With r²SCAN+rVV10, we obtain for CaSr2Te3 in Immm a volume of 35.4 Å³ per atom. With r²SCAN+rVV10, we obtain for Al2Mg2Se5 in P-3m1 a density of 3.97 g/cm³, an energy above competing phases of 17 meV/atom and a cohesive energy of 3.94 eV/atom. With DFT (r2SCAN), we obtain for Ga4Pt4Sr3 in I-43m an interband ε2 (0.5 eV) of 66, an interband ε2 (0.75 eV) of 61, an interband ε2 (1 eV) of 45, an interband ε2 (1.25 eV) of 32, an interband ε2 (1.5 eV) of 19 and an interband ε2 (2 eV) of 10. Calculations on Au9Ag2Ca3 in Immm with DFT (r2SCAN) yield a field gradient Vzz (Ag) of -5.29 ×10²¹ V/m² and a field gradient's asymmetry (Ag) of 0.76. Calculations on In3TiZr2 in Cmmm with DFT (r2SCAN) yield a states at the Fermi level of 0.54 per eV per atom. With DFT (r2SCAN), we obtain for a TlBe2BO3F2(01-12) slab in R32 (F termination above Be, from the bulk band edges) a surface electron affinity of 1.56 eV. Calculations on Ti5Zr3Si8 in Pm with SCAN (remark: doubtful: it includes the strain energy of another functional's geometry) yield a formation energy of -0.82 eV per atom. With r²SCAN + SOC, we obtain for YSr2SbO6 in Fm-3m a r2SCAN gap with the coupling of 4.61 eV. Calculations on lanthanum hexaboride in P4/mmm (on the lattice of PuB6) with HISS yield a density of states within about 0.4 eV of the Fermi level of 0.105 states/eV per atom. Calculations on Zr6AgSb2 in P-62m with DFT (r2SCAN) (remark: metallic, and in good metals electrons carry most of the heat) yield a bulk over shear modulus of 2.04, a longitudinal sound speed of 5.11 km/s, a transverse sound speed of 2.78 km/s, a mean sound speed of 3.10 km/s, a Debye temperature of 328 K and a minimum lattice thermal conductivity of 0.75 W/(m K). Calculations on VTmO3 in Pnma with r²SCAN+U yield a distance to the next valence band of its spin of 0.00 eV. Calculations on C20H22MnN12O4 in P-1 with r²SCAN+rVV10 shifted to the HSE06 gap yield a refractive index at 589 nm (at 35° from b) of 1.51, a refractive index at 589 nm (at 48° from a) of 1.81 and a refractive index at 589 nm (at 43° from a) of 2.01. With hybrid DFT (HSE06), we obtain for a Ga4CdP4S(01-120) slab in R3m (CdGa4P4 termination above S, from the bulk band edges) a surface ionization energy of 5.73 eV. Calculations on melt-quenched amorphous Si0.5P0.3K0.2O1.85 with r²SCAN+rVV10 (remark: a learned potential made the glass) yield a mean Born charge (K) of 1.21 e, a mean Born charge (O) of -1.54 e, a mean Born charge (P) of 3.30 e and a mean Born charge (Si) of 3.25 e. With DFT (r2SCAN), we obtain for alpha-gadolinium metaborate (at 600 K) a frequency below which heat is carried in 100 nm grains (50%) of 285 cm-1 and a frequency below which heat is carried in 100 nm grains (90%) of 868 cm-1. With revTPSS, we obtain for CH3Cl in Cmc2_1 a computed band gap of 6.06 eV.